Formula; Symmetry; Functional; Result
Se8 Sn1 Ti4; #166; r²SCAN; "field gradient Vzz (Sn) -3.27 ×10²¹ V/m²; field gradient's asymmetry (Sn) 0.00"
ZrTaRh2; Amm2; r²SCAN; "field gradient Vzz (Zr) 5.42 ×10²¹ V/m²; field gradient's asymmetry (Zr) 0.26; quadrupole coupling size (Zr) 23.1 MHz; highest NQR line (Zr) 6.83 MHz; field gradient Vzz (Ta) 3.60 ×10²¹ V/m²; field gradient's asymmetry (Ta) 0.77"
K2 O6 Pt2 Zn1; #12; r²SCAN; "field gradient Vzz (K) -4.33 ×10²¹ V/m²; field gradient's asymmetry (K) 0.09; quadrupole coupling size (K) 6.32 MHz; highest NQR line (K) 3.16 MHz; field gradient Vzz (Zn) 4.68 ×10²¹ V/m²; field gradient's asymmetry (Zn) 0.03"
Rb4InGe3Br12; Im-3m; r²SCAN+rVV10; "field gradient Vzz (Rb) 0.28 ×10²¹ V/m²; field gradient's asymmetry (Rb) 0.00; quadrupole coupling size (Rb) 0.894 MHz; highest NQR line (Rb) 0.447 MHz; field gradient Vzz (In) 0.00 ×10²¹ V/m²; field gradient Vzz (Ge) -2.99 ×10²¹ V/m²"
Mn2 Ta1 Ti2; #63; r²SCAN; "field gradient Vzz (Ta) -9.21 ×10²¹ V/m²; field gradient's asymmetry (Ta) 0.22; quadrupole coupling size (Ta) 706 MHz; highest NQR line (Ta) 151 MHz"
Al3 Na4 O12 Si3; #218; r²SCAN; "field gradient Vzz (Na) 0.53 ×10²¹ V/m²; field gradient's asymmetry (Na) 0.00; quadrupole coupling size (Na) 1.34 MHz; highest NQR line (Na) 0.669 MHz; field gradient Vzz (Al) -0.32 ×10²¹ V/m²; field gradient's asymmetry (Al) 0.00"
Al1 Mg16 Sr2; #160; r²SCAN; "field gradient Vzz (Al) -1.05 ×10²¹ V/m²; field gradient's asymmetry (Al) 0.00; quadrupole coupling size (Al) 3.71 MHz; highest NQR line (Al) 1.11 MHz"
Sc2CuSe; Cmcm; r²SCAN; "field gradient Vzz (Cu) -4.83 ×10²¹ V/m²; field gradient's asymmetry (Cu) 0.45; quadrupole coupling size (Cu) 25.7 MHz; highest NQR line (Cu) 13.3 MHz; field gradient Vzz (Se) 1.05 ×10²¹ V/m²; field gradient's asymmetry (Se) 0.66"
Ga1 Li1 Sr1; #139; r²SCAN; "field gradient Vzz (Li) -0.25 ×10²¹ V/m²; field gradient's asymmetry (Li) 0.67; quadrupole coupling size (Li) 0.239 MHz; highest NQR line (Li) 0.128 MHz; field gradient Vzz (Sr) 1.75 ×10²¹ V/m²; field gradient's asymmetry (Sr) 0.00"
Ba5Sm8Mn4O21; I4/m; r²SCAN+U; "field gradient Vzz (Mn) 3.94 ×10²¹ V/m²; field gradient's asymmetry (Mn) 0.14; quadrupole coupling size (Mn) 31.5 MHz; highest NQR line (Mn) 9.40 MHz"
Mg4 Pd1 Y5; #123; r²SCAN; "field gradient Vzz (Pd) -4.10 ×10²¹ V/m²; field gradient's asymmetry (Pd) 0.00; quadrupole coupling size (Pd) 65.4 MHz; highest NQR line (Pd) 19.6 MHz"
Ca1 In9 Ni2; #191; r²SCAN; "field gradient Vzz (Ca) -0.30 ×10²¹ V/m²; field gradient's asymmetry (Ca) 0.00; quadrupole coupling size (Ca) 0.299 MHz; highest NQR line (Ca) 0.064 MHz; field gradient Vzz (Ni) -1.01 ×10²¹ V/m²; field gradient's asymmetry (Ni) 0.00"
Cu1 Pd3 Zr8; #123; r²SCAN; "field gradient Vzz (Cu) -4.80 ×10²¹ V/m²; field gradient's asymmetry (Cu) 0.00; quadrupole coupling size (Cu) 25.6 MHz; highest NQR line (Cu) 12.8 MHz"
Ca2 Ir3 O8; #12; r²SCAN; "field gradient Vzz (Ca) -1.52 ×10²¹ V/m²; field gradient's asymmetry (Ca) 0.17; quadrupole coupling size (Ca) 1.49 MHz; highest NQR line (Ca) 0.319 MHz"
Ir2 Sb1 Sn1; #26; r²SCAN; "field gradient Vzz (Sn) 10.7 ×10²¹ V/m²; field gradient's asymmetry (Sn) 0.55; field gradient Vzz (Sb) -9.71 ×10²¹ V/m²; field gradient's asymmetry (Sb) 0.81; quadrupole coupling size (Sb) 128 MHz; highest NQR line (Sb) 34.8 MHz"
Cu3 La3 Si1; #12; r²SCAN; "field gradient Vzz (Si) 1.25 ×10²¹ V/m²; field gradient's asymmetry (Si) 0.02"
Br1 Cl1 Hg2 P1; #12; r²SCAN+rVV10; "field gradient Vzz (P) 4.23 ×10²¹ V/m²; field gradient's asymmetry (P) 0.11; field gradient Vzz (Br) 9.60 ×10²¹ V/m²; field gradient's asymmetry (Br) 0.55; quadrupole coupling size (Br) 71.7 MHz; highest NQR line (Br) 37.6 MHz"
lanthanum manganese oxide; #221; r²SCAN+U; "field gradient Vzz (La) 0.00 ×10²¹ V/m²; field gradient Vzz (Mn) 0.00 ×10²¹ V/m²; field gradient Vzz (O) 4.57 ×10²¹ V/m²; field gradient's asymmetry (O) 0.00; quadrupole coupling size (O) 2.83 MHz; highest NQR line (O) 0.849 MHz"
Bi1 Cl6 Cs2 Li1; #225; r²SCAN+rVV10; "field gradient Vzz (Cs) 0.00 ×10²¹ V/m²; field gradient Vzz (Li) 0.00 ×10²¹ V/m²; field gradient Vzz (Bi) 0.00 ×10²¹ V/m²; field gradient Vzz (Cl) 9.80 ×10²¹ V/m²; field gradient's asymmetry (Cl) 0.00; quadrupole coupling size (Cl) 19.4 MHz"
C6H8CuN6O8; #14; r²SCAN+rVV10; "field gradient Vzz (Cu) -10.7 ×10²¹ V/m²; field gradient's asymmetry (Cu) 0.33; quadrupole coupling size (Cu) 57.1 MHz; highest NQR line (Cu) 29.1 MHz"
As1 Mg1 Pd6; #123; r²SCAN; "field gradient Vzz (Mg) 0.22 ×10²¹ V/m²; field gradient's asymmetry (Mg) 0.00; quadrupole coupling size (Mg) 1.08 MHz; highest NQR line (Mg) 0.324 MHz; field gradient Vzz (As) 0.80 ×10²¹ V/m²; field gradient's asymmetry (As) 0.00"
Au3 Ga7 La1; #167; r²SCAN; "field gradient Vzz (La) 1.25 ×10²¹ V/m²; field gradient's asymmetry (La) 0.00; quadrupole coupling size (La) 6.23 MHz; highest NQR line (La) 1.33 MHz"
Ba3 Ge1 In1; #12; r²SCAN; "field gradient Vzz (In) -12.8 ×10²¹ V/m²; field gradient's asymmetry (In) 0.28; quadrupole coupling size (In) 239 MHz; highest NQR line (In) 39.7 MHz; field gradient Vzz (Ge) 6.43 ×10²¹ V/m²; field gradient's asymmetry (Ge) 0.06"
RaBOF3; P21/c; r²SCAN; "field gradient Vzz (Ra) 13.6 ×10²¹ V/m²; field gradient's asymmetry (Ra) 0.26; field gradient Vzz (B) -1.13 ×10²¹ V/m²; field gradient's asymmetry (B) 0.68; quadrupole coupling size (B) 1.11 MHz; highest NQR line (B) 0.598 MHz"
Fe1 O6 Ta1 Zr1; #102; r²SCAN+U; "field gradient Vzz (Fe) -1.77 ×10²¹ V/m²; field gradient's asymmetry (Fe) 0.32; field gradient Vzz (Zr) 6.96 ×10²¹ V/m²; field gradient's asymmetry (Zr) 0.22; quadrupole coupling size (Zr) 29.6 MHz; highest NQR line (Zr) 8.81 MHz"
Ag1 Sb1 Te3 Tl1; #11; r²SCAN+rVV10; "field gradient Vzz (Tl) 2.40 ×10²¹ V/m²; field gradient's asymmetry (Tl) 0.28; field gradient Vzz (Ag) 1.40 ×10²¹ V/m²; field gradient's asymmetry (Ag) 0.72; field gradient Vzz (Sb) 1.80 ×10²¹ V/m²; field gradient's asymmetry (Sb) 0.54"
Cu5 Ga7 Sc1; #44; r²SCAN; "field gradient Vzz (Sc) -0.45 ×10²¹ V/m²; field gradient's asymmetry (Sc) 0.15; quadrupole coupling size (Sc) 2.40 MHz; highest NQR line (Sc) 0.513 MHz"
Cu2 Mg1 S2; #164; r²SCAN; "field gradient Vzz (Cu) 0.32 ×10²¹ V/m²; field gradient's asymmetry (Cu) 0.00; quadrupole coupling size (Cu) 1.68 MHz; highest NQR line (Cu) 0.841 MHz; field gradient Vzz (Mg) 0.154 ×10²¹ V/m²; field gradient's asymmetry (Mg) 0.00"
Cu1 Mg4 Pd1; #97; r²SCAN; "field gradient Vzz (Mg) -1.72 ×10²¹ V/m²; field gradient's asymmetry (Mg) 0.64; quadrupole coupling size (Mg) 8.30 MHz; highest NQR line (Mg) 2.33 MHz; field gradient Vzz (Pd) -9.05 ×10²¹ V/m²; field gradient's asymmetry (Pd) 0.00"
Cs1 K4 O12 Pu3; #12; r²SCAN+U; "field gradient Vzz (Cs) -3.16 ×10²¹ V/m²; field gradient's asymmetry (Cs) 0.15; quadrupole coupling size (Cs) 0.262 MHz; highest NQR line (Cs) 0.056 MHz"
Cl8 Li2 Mn1 Tl1; #2; r²SCAN+U; "field gradient Vzz (Mn) -1.51 ×10²¹ V/m²; field gradient's asymmetry (Mn) 0.05; quadrupole coupling size (Mn) 12.1 MHz; highest NQR line (Mn) 3.62 MHz"
Cd1 Se6 Tl2 U2; #12; r²SCAN+rVV10; "field gradient Vzz (Tl) -6.82 ×10²¹ V/m²; field gradient's asymmetry (Tl) 0.06; field gradient Vzz (Cd) -3.60 ×10²¹ V/m²; field gradient's asymmetry (Cd) 0.38"